Calculated properties

When amorphous B₂₀.₃Si₁₉.₅O₄₂.₂N₁₈.₁ is calculated with r2SCAN+rVV10 (remark: a learned potential made the glass), the S_vib(300 K) is 1.42 k_B per atom and the ZPE is 121 meV per atom. We ran r2SCAN+rVV10 on amorphous Al67La33 oxynitride with 38% N (remark: a learned potential made the glass) and found that its S_vib(300 K) is 2.10 k_B per atom and its ZPE is 77.8 meV per atom.